Computed values

chalcopyrite CuBS2(110) surface, against: water | HSE06, as a correction to r²SCAN+rVV10 | surface ionisation energy calculated with HSE06: 5.90 eV | surface electron affinity χ calculated with HSE06: 3.15 eV
B3 magnesium telluride(110) surface | HSE06, as a correction to r²SCAN+rVV10 | surface ionisation energy calculated with HSE06: 6.34 eV | surface electron affinity χ calculated with HSE06: 2.85 eV